DFT results

| Crystal | Space group | Theory | Result |
|---|---|---|---|
| K2PtO2 | Immm | r2SCAN+rVV10 | unit cell volume (10 atoms) 168.4 Å³ |
| cubic KTO | - | r2SCAN+rVV10 | unit cell volume 63.10 Å³; number of atoms in the cell 5; volume per atom 12.62 Å³ |
| cubic CaRuO3 | Pm-3m | GGA-PBEsol | unit cell volume (5 atoms) 57.97 Å³; volume per atom 11.59 Å³ |
| LaYNi2O5 | Pm | LDA+U | unit cell volume 208.7 Å³; number of formula units Z 2 |
| Hg3AsS4Br | P63mc | LAK | unit cell volume (18 atoms) 492.5 Å³; volume per atom 27.36 Å³ |
| ZnCdSeS | R3m | r2SCAN+rVV10 | unit cell volume (hexagonal axes) 284.3 Å³; number of formula units Z 3; volume per atom 23.69 Å³ |
| SnVS3Se | P3m1 | DFT-LDA | unit cell volume (6 atoms) 110.8 Å³ |
| Ta2TiN3 | I4/mmm | GGA-PBEsol | unit cell volume (12 atoms) 121.8 Å³ |
| Ga2InAg8 | Cm | MACE-MPA-0 (machine-learned potential) | volume of the conventional unit cell 398.7 Å³; number of atoms in the cell 22; volume per atom 18.12 Å³ |
| AgInSe2 | P3m1 | GGA-PBEsol | volume of the unit cell 110.3 Å³; number of formula units Z 1 |
| ScKRb2H6 | Fm-3m | PET-MAD-S 1.6 (machine-learned potential) | volume of the unit cell 739.2 Å³; number of formula units Z 4; volume per atom 18.48 Å³ |
| Al2YLaO6 | R32 | SevenNet-0 (machine-learned potential) | unit cell volume (hexagonal axes, Z = 3) 324.1 Å³ |